Compound & Theory & Remark & States at Fermi level [per eV per atom] & Bare Sommerfeld coefficient [×10⁻⁴ k_B/K per atom] \\
\hline
amorphous Mo52Ta26Ti22 & r2SCAN meta-GGA & a learned potential made the glass; some cells are partly ordered & 0.89 & 2.5 \\
NiTiAlP glass (atomic ratio Ni:Ti:Al:P = 44:27:19:10) & r2SCAN meta-GGA & a learned potential made the glass; some cells are partly ordered & 0.65 & 1.8 \\